| compound | space group | method | remark | result |
|---|---|---|---|---|
| α-SrSiO$_3$ | #15 | rVV10 | - | volume of the unit cell (60 atoms) 910.2 Å³; volume per atom 15.17 Å³ |
| Sn2GeO4 | Cc | r2SCAN+rVV10 | - | unit cell volume (Z = 4) 457.5 Å³; volume per atom 16.34 Å³ |
| Cu2HgSnTe4 | No. 42 | PET-MAD-S 1.6+D3(BJ) (machine-learned potential) | - | cell volume V 954.4 Å³; number of formula units Z 4; volume per atom 29.83 Å³ |
| In$_2$GaSbAs$_2$ | #156 | PET-OMAD-S (machine-learned potential) | - | volume of the unit cell 170.0 Å³; number of atoms in the cell 6 |
| ordered Sn$_{1.5}$Ge$_{0.5}$CPb | #160 | DFT (PBEsol) | - | unit cell volume (hexagonal axes) 555.0 Å³; number of atoms in the cell 24; volume per atom 23.12 Å³ |
| Ta$_2$Nb$_2$AsN$_3$ | #25 | MACE-MPA-0 (machine-learned potential) | doubtful: it relaxed to a cell whose proportions differ from the given one's by over 8% | conventional cell volume 101.7 Å³; number of atoms in the cell 8 |
| SrFe$_3$Cl$_{12}$ | #161 | r2SCAN+U+rVV10 | - | unit cell volume (hexagonal axes) 3060 Å³; number of formula units Z 6 |
| GeBi$_2$Se$_2$Te$_2$ | #160 | rVV10 | - | unit cell volume (hexagonal axes, Z = 3) 656.4 Å³ |
| Li2YAlSe2S2 | C2 | r2SCAN meta-GGA | - | unit cell volume (Z = 2) 382.0 Å³ |
| AgCrS$_2$ | #227 | r2SCAN+rVV10 | - | cell volume (Z = 16) 1091 Å³ |
| ZrMoN$_2$ | #187 | DFT (PBE) | - | volume of the conventional unit cell (Z = 1) 51.57 Å³ |
| Sr$_7$ZnW$_{16}$O$_{48}$ | #8 | r2SCAN+U | - | volume of the unit cell 1967 Å³; number of atoms in the cell 144; volume per atom 13.66 Å³ |
| IrGa | P21/c | HSE12s | - | volume of the conventional unit cell (8 atoms) 112.3 Å³ |
| NaCl-type BAs | - | r2SCAN meta-GGA | - | volume of the conventional unit cell 97.31 Å³; number of atoms in the cell 8 |
| CaOs$_2$Al$_3$ | #123 | HISS | - | volume of the unit cell 98.34 Å³; number of formula units Z 1 |
| SrBiO$_2$I | #63 | r2SCANh | - | unit cell volume 463.2 Å³; number of atoms in the cell 20 |